Task: estimate the r2SCAN result for Cu$_{3}$CrSe$_{4}$ in P$\bar{4}$3m.
Answer: highest phonon frequency 328 cm-1, mean phonon frequency 163 cm-1, Debye temperature of the mean phonon frequency 313 K, widest phonon gap 103 cm-1, zero point energy 30.3 meV/atom and isochoric specific heat at 298 K 0.336 J/(g K)

Task: estimate the r2SCAN result for NaBa2IO6 in Fm-3m.
Answer: electron Frohlich coupling 2.82, electron polaron binding 132 meV, electron polaron mass 0.92 m_e, hole Frohlich coupling 6.36 and mean longitudinal polar phonon 45 meV

Q: What does HSE06 give for the (110) surface of FePdNi4 in C2/m (9.6 Å film) (remark: doubtful: the cells may be in different spin or electronic states, so their differences needn't come from the stated change)?
A: The work function is 4.27 eV.

Q: What does r2SCAN give for W$_{\mathrm{i}}$ diffusion in bixbyite Y$_{2}$O$_{3}$ (q = +6) (remark: In r2SCAN a form with the displaced host atom further from the guest, or the host further rearranged, lies up to 0.9 eV below the lowest compact form)?
A: The migration barrier (in all three dimensions) is 2.08 eV.

Q: What does HSE06 give for the (010) surface of Hf$_{2}$N in Pnnm (13.6 Å film) (remark: doubtful: it includes the strain energy of another functional's geometry)?
A: The surface energy is 2.67 J/m².

Task: estimate the r2SCAN result for Eu$_{6}$NpO$_{12}$ in R$\bar{3}$.
Answer: calculated least direct gap 0.37 eV and calculated band gap with spin-orbit coupling 0.32 eV

Task: estimate the r2SCAN result for CaCuZn2 in R3m.
Answer: daylight through a 10 nm film 46 %, width of hyperbolic range 0.00 eV and mean interband ε2 from 800 to 2500 nm 18

Task: estimate the AM05 result for YZrLi2 in Fm-3m.
Answer: density of states within about 0.2 eV of the Fermi level 1.390 states/eV per atom and mean Fermi velocity 2.271 10⁵ m/s

Q: What does r2SCAN+rVV10 shifted to the HSE06 gap give for Sr$_{2}$YAgSe$_{4}$ in P2/m?
A: The calculated onset above band gap is 1.20 eV, the onset of direct absorption at 10 per μm is 3.37 eV, the direct absorption at 589 nm is 0.096 per μm and the efficiency of an ideal solar cell 0.5 μm thick by direct absorption is 5.2 %.

Task: estimate the r2SCAN+rVV10 result for IBr$_{3}$Cl in P1.
Answer: mean Bader charge (I) 0.63 e, mean Bader charge (Br) -0.10 e and mean Bader charge (Cl) -0.32 e

Task: estimate the r2SCAN+U result for Ba$_{3}$Cr$_{2}$NbO$_{9}$ in P$\bar{3}$m1.
Answer: mean Bader charge (Ba) 1.58 e, mean Bader charge (Cr) 1.98 e, mean Bader charge (Nb) 2.78 e and mean Bader charge (O) -1.27 e

Task: estimate the r2SCAN result for HfNbInC in P$\bar{3}$m1.
Answer: density 9.91 g/cm³, energy above competing phases 14 meV/atom and states at Fermi level 0.25 per eV per atom